Calculated properties

Formula, Symmetry, Theory, Remark, Result
Ni3O4, Cmmm, GAM, not the ground state; doubtful, unit-cell volume 142.6 Å³; number of formula units Z 2; volume per atom 10.18 Å³
K2Cd2Ge2O7, "P-31m, No. 162", r²SCAN, -, unit-cell volume 182.3 Å³; number of atoms in the cell 13
Sr8Ir4CoPt3, "R3m, No. 160", PBEsol, -, "unit-cell volume (hexagonal axes, Z = 3) 1529 Å³; volume per atom 31.85 Å³"
Pt2PdTe6, "P-31m, No. 162", r²SCAN, -, unit-cell volume 230.2 Å³; number of atoms in the cell 9; volume per atom 25.58 Å³